VFe4Co (space group P4/mmm, tetragonal) | r²SCAN | unscreened Drude plasma frequency ħω_p 4.51 eV | unscreened plasma energy (minimum over polarisation directions) 4.32 eV | energy of the lowest plasmon mode 7.07 eV | solar absorptivity of the opaque material 40 % | luminous transmittance of a 10 nm thick film 20 % | hyperbolic bandwidth 0.00 eV
Sc3Ru2Ir (space group P-3m1, trigonal) | r²SCAN | unscreened Drude plasma frequency ħω_p 6.74 eV | unscreened plasma energy (minimum over polarisation directions) 6.68 eV | energy of the lowest plasmon mode 11.54 eV | solar absorptivity of the opaque material 41 % | luminous transmittance of a 10 nm thick film 33 % | hyperbolic bandwidth 0.00 eV
Cu3RuS4 (space group I-42m, tetragonal) | r²SCAN | unscreened Drude plasma frequency ħω_p 2.01 eV | unscreened plasma energy (minimum over polarisation directions) 1.39 eV | energy of the lowest plasmon mode 20.19 eV | quasi-static Q_LSPR (−ε_1/ε_2) at 633 nm 0.62 | solar absorptivity of the opaque material 44 % | luminous transmittance of a 10 nm thick film 37 %
BaSnBi (space group Cmcm, orthorhombic) | r2SCAN+rVV10 | unscreened Drude plasma frequency ħω_p 3.41 eV | unscreened plasma energy (minimum over polarisation directions) 1.74 eV | energy of the lowest plasmon mode 10.92 eV | quasi-static Q_LSPR (−ε_1/ε_2) at 633 nm 0.04 | solar absorptivity of the opaque material 43 %